trigonal Hf3ZnC2 (P-3m1) by PET-MAD, harmonic, on a structure that the potential relaxed and DFT didn't → ω_upper/ω_lower of the lowest phonon gap (MLIP, 1 if none) 2.3, zero-point vibrational energy (ZPVE) from a machine-learning interatomic potential 51.2 meV per atom, harmonic lattice entropy at 298 K from ML force field phonons 165.0 J/(mol K)
monoclinic Li2ZnSiS4 (Pc) by PET-MAD, harmonic (on a structure that the potential relaxed and DFT didn't) → ω_upper/ω_lower of the lowest phonon gap (MLIP, 1 if none) 1.07, zero-point vibrational energy (ZPVE) from a machine-learning interatomic potential 50.9 meV per atom, harmonic lattice entropy at 298 K from ML force field phonons 194.4 J/(mol K), harmonic vibrational heat capacity at T = 298 K using a machine-learning force field (MLFF) 168.8 J/(mol K)
Ba2PdCd (Amm2) by PET-MAD, harmonic (on a structure that the potential relaxed and DFT didn't) → ω_upper/ω_lower of the lowest phonon gap (MLIP, 1 if none) 1, zero-point vibrational energy (ZPVE) from a machine-learning interatomic potential 13.6 meV per atom, harmonic lattice entropy at 298 K from ML force field phonons 212.4 J/(mol K), harmonic vibrational heat capacity at T = 298 K using a machine-learning force field (MLFF) 98.4 J/(mol K)
monoclinic Na2Mn5I12 (P2/m), element: I by PET-OMat, harmonic (on a structure that the potential relaxed and DFT didn't) → ω_upper/ω_lower of the lowest phonon gap (MLIP, 1 if none) 1, zero-point vibrational energy (ZPVE) from a machine-learning interatomic potential 15.9 meV per atom, harmonic lattice entropy at 298 K from ML force field phonons 960 J/(mol K), harmonic vibrational heat capacity at T = 298 K using a machine-learning force field (MLFF) 466 J/(mol K), I-projected average phonon frequency ⟨ω⟩ (ML potential) 69 1/cm